At the PET-OMAD-S (machine-learned potential) level, zinc-blende hafnium carbide [F4̄3m] shows a unit-cell volume (Z = 4) of 125.0 Å³ and a volume per atom of 15.63 Å³.
According to MACE-MPA-0 (machine-learned potential), ScGaAl₂N₄ [P4̄2m] has a unit-cell volume (8 atoms) of 94.75 Å³ and a volume per atom of 11.84 Å³.
According to GFN1-xTB (tight binding), SnGe [P3m1] has a unit-cell volume of 228.8 Å³, a number of formula units Z of 4 and a volume per atom of 28.60 Å³.
According to HSE06, Sr2PdPt [R3m] has a unit-cell volume (hexagonal axes, 12 atoms) of 408.7 Å³.